DFT results

* Ba3Tc2O7 (space group I4/mmm, tetragonal): HSE06 hybrid DFT magnetic moment 0.00 μB per formula unit
* Fe2CoAs3 (space group Pm, monoclinic): DFT (PBE) total magnetic moment 0.09 μB per formula unit
* Ra2LuPaO6 (space group Fm-3m, cubic): PBE0 magnetic moment 0.00 μB/formula unit
* iridium sesquioxide (space group Pbcn, orthorhombic): r2SCAN meta-GGA magnetic moment 0.00 μB/formula unit
* Cs2SnAs2 (space group Ibam, orthorhombic): r2SCAN meta-GGA total magnetic moment per formula unit 0.00 μB
* PdNi2Al (space group P4/mmm): HISS (remark: doubtful: the cell isn't fully relaxed; another spin order may be lower) net moment per formula unit 1.36 μB
* DyPtBi (space group F-43m): DFT (PBE) (remark: other calculations of this phase find no net moment) total spin moment 4.82 μB/formula unit
* RbV4O9 (space group Ama2, orthorhombic): PBE+U (remark: another spin order may be lower) magnetic moment 3.00 μB/formula unit